Q: What does r2SCAN give for trizirconium tetranitride [I4₁32, no. 214]?
A: The D_calc is 5.75 g/cc, the energy relative to competing phases is 91 meV/atom and the cohesive energy per atom is 6.89 eV per atom.
Experimentally, Zr3N4 (phase not stated) has a density of 5.9 g/cm³.

Task: estimate the r2SCAN result for Zr₅Fe₄Rh [P4/mmm, no. 123].
Answer: D_calc 7.71 g/cc

Task: estimate the r2SCAN result for Co13Ir2 [P-1].
Answer: D_calc 11.10 g/cc, cohesive energy per atom 5.03 eV per atom and total density of states (TDOS) at EF 0.71 per eV per atom

Q: What does r2SCAN give for Fe₃Ni₂₀B₆ [Fm-3m, no. 225]?
A: The D_calc is 8.37 g/cc, the energy relative to competing phases is -8 meV/atom, the cohesive energy per atom is 5.21 eV per atom and the total density of states (TDOS) at EF is 0.52 per eV per atom.

Q: What does r2SCAN give for V₁₂AlGe₃ [Pmmm, no. 47]?
A: The D_calc is 6.59 g/cc.

Task: estimate the r²SCAN+rVV10 result for TlScS₂ [P6₃/mmc, no. 194].
Answer: D_calc 5.70 g/cc, energy relative to competing phases -31 meV/atom and cohesive energy per atom 4.77 eV per atom

Task: estimate the r2SCAN result for Ag2MgSiTe4 [I-4].
Answer: D_calc 5.17 g/cc, energy relative to competing phases 6 meV/atom and cohesive energy per atom 2.99 eV per atom

Task: estimate the r2SCAN result for rock-salt chromium(III) nitride [Fm-3m, no. 225].
Answer: D_calc 6.17 g/cc, energy relative to competing phases -315 meV/atom and cohesive energy per atom 5.00 eV per atom
When it is measured, the density is 6.14 g/cm³ (cubic, theoretical) and the cohesive energy is 5.14 eV per atom (NaCl type).